Computed values

| formula | space group | method | remark | result |
|---|---|---|---|---|
| tetragonal NbFeIr2 | P4/mmm, tetragonal | r2SCAN meta-GGA | doubtful | unit cell volume (Z = 1) 58.04 Å³ |
| hexagonal LaBeSi | P63/mmc, hexagonal | r2SCAN meta-GGA | - | cell volume V (Z = 2) 123.2 Å³ |
| monoclinic AgAu3Sn | C2/c, monoclinic | BEEF-vdW | - | cell volume 399.4 Å³; number of atoms in the cell 20; volume per atom 19.97 Å³ |
| cubic K2NaInH6 | Fm-3m, cubic | r²SCANh | - | cell volume V 589.2 Å³; number of atoms in the cell 40 |
| monoclinic WMoSTe2Se | Pm, monoclinic | PET-OMat-S+D3(BJ) (machine-learned potential) | - | unit cell volume 132.2 Å³; number of formula units Z 1 |
| monoclinic NiMnIn2O6 | P21/c, monoclinic | r²SCAN+U | - | unit cell volume (20 atoms) 208.2 Å³ |
| hexagonal SnSe | P63/mmc, hexagonal | DFT-LDA | - | unit cell volume (Z = 2) 103.9 Å³ |
| TaVO5 | Pmc21 | r2SCAN meta-GGA | - | volume of the conventional unit cell (Z = 2) 213.8 Å³ |
| orthorhombic Si2Ge3 | Imma, orthorhombic | PET-OMAD-S (machine-learned potential) | - | volume of the unit cell 430.2 Å³; number of formula units Z 4; volume per atom 21.51 Å³ |
| monoclinic LaAg(IO3)4 | Cc, monoclinic | r²SCAN+rVV10 | - | volume of the conventional unit cell 2285 Å³; number of formula units Z 8; volume per atom 15.87 Å³ |
| SrCaAlNbO6 | F-43m | B1WC | - | cell volume (Z = 4) 452.4 Å³ |
| hexagonal Zr2BTe | P63/mmc, hexagonal | DFT (PBE) | - | volume of the conventional unit cell 154.7 Å³; number of formula units Z 2; volume per atom 19.34 Å³ |
| tetragonal Ba7CaW8O32 | I-4, tetragonal | B3LYP | - | unit cell volume (96 atoms) 1637 Å³ |
| NaCoTiO4 | P-6 | r2SCAN meta-GGA | - | cell volume 204.1 Å³; number of formula units Z 3 |
| In3BP2Sb2 | Pm | r2SCAN meta-GGA | - | volume of the unit cell 186.5 Å³; number of formula units Z 1 |
| Ge2Sc2Te5 | Cm | optB88-vdW | - | conventional cell volume 539.9 Å³; number of atoms in the cell 18 |